{"compound": "RbAlO2", "space_group": "Fd-3m", "method": "r2SCAN meta-GGA", "field gradient Vzz (Rb) [×10²¹ V/m²]": 0.00, "field gradient Vzz (Al) [×10²¹ V/m²]": 0.00, "field gradient Vzz (O) [×10²¹ V/m²]": 2.63, "field gradient's asymmetry (O)": 0.00, "quadrupole coupling size (O) [MHz]": 1.63, "highest NQR line (O) [MHz]": 0.488}
{"compound": "CoZnSn", "space_group": "#11", "method": "r2SCAN meta-GGA", "electrons per atom (filled shells, Sn 5p)": 3.1, "band centre from the Fermi level (filled shells, Sn 5p) [eV]": -3.59}
{"compound": "glassy GeSbTe2", "method": "r²SCAN+rVV10", "remark": "a learned potential made the glass; this method failed its lab check; its conductivities tend to be low", "Allen-Feldman thermal conductivity at 300 K [W/(m K)]": 0.161, "thermal diffusivity at 300 K [mm²/s]": 0.129}
{"compound": "Ba2Cu3InGe4", "space_group": "#115", "method": "r2SCAN meta-GGA", "wavelength (dip in reflectance) [nm]": 540, "reflectance (dip in reflectance) [%]": 44}